Calculated properties

Task: estimate the PBEsol with spin–orbit coupling result for tetragonal LaPt2Zn2 [I4/mmm].
Answer: SC gap 0.061 meV, London penetration length 51 nm, coherence length 1400 nm, phonon-enhanced Sommerfeld coefficient 7.4 mJ/(K² mol of formula units), spin-summed Fermi-level DOS 0.42 per eV per atom and Drude plasma energy 4.7 eV

Q: What does r²SCAN give for tetragonal Sc3MgCu2 [P4/mmm]?
A: The SC gap is 0.12 meV, the relative spread of the superconducting gap is 100 %, the London penetration length is 58 nm, the coherence length is 530 nm, the phonon-enhanced Sommerfeld coefficient is 13 mJ/(K² mol of formula units) and the spin-summed Fermi-level DOS is 0.60 per eV per atom.